We ran r²SCAN on Ba3La3YO9 (R3) and found that its formation energy is -3.32 eV per atom.
Experimentally, BN (P63mc) has a formation enthalpy of -262 kJ/mol, or -1.36 eV/atom (w-BN (wurtzitic), 298 K, derived from measured w-BN to h-BN transformation enthalpy, differential scanning calorimetry). We ran r2SCAN+rVV10 on w-BN (No. 186) and found that its formation energy is -1.37 eV per atom.
When HfAuAl (No. 187) is calculated with RPA@r2SCAN, the formation energy is -0.52 eV per atom.
We ran r²SCAN on YNi5Sb3 (Cmcm) and found that its formation energy is -0.36 eV per atom.
We ran HSE06+D3(BJ) on a nanosheet of V2MoSe6 (No. 12) (1 layer) (remark: doubtful: it includes the strain energy of another functional's geometry) and found that its formation energy is -0.54 eV per atom.
When CaCdLaAg (No. 99) is calculated with HSE06, the formation energy is -0.32 eV per atom.
When YGe3N3 (No. 1) is calculated with r²SCAN, the formation energy is -0.53 eV per atom.
When Pb4SeS3 (Cmmm) is calculated with PBEsol, the formation energy is -0.54 eV per atom.
We ran r²SCAN on SmLuO3 (No. 62) and found that its formation energy is -3.75 eV per atom.
When CaPb2SnCl8 (No. 10) is calculated with r2SCAN+rVV10, the formation energy is -1.68 eV per atom.
We ran HSE06 on Mg4SSe2Te (No. 25) and found that its formation energy is -1.33 eV per atom.
When CaSb (P-62m) is calculated with r2SCAN+rVV10, the formation energy is -1.09 eV per atom.